Computed values

According to LDA, TaVCN (P4/mmm) has a unit-cell volume (Z = 1) of 38.52 Å³.

According to PET-OMAD-S (machine-learned potential), ZnTe (F-43m) has a unit cell volume of 224.1 Å³, a number of atoms in the cell of 8 and a volume per atom of 28.01 Å³.

According to GFN1-xTB (tight binding), SnSi4C5 (Imm2) has a unit-cell volume of 232.2 Å³, a number of formula units Z of 2 and a volume per atom of 11.61 Å³.

According to r²SCAN, Ba2PbB6O12 (R-3c) has a unit cell volume (hexagonal axes) of 1688 Å³ and a number of formula units Z of 6.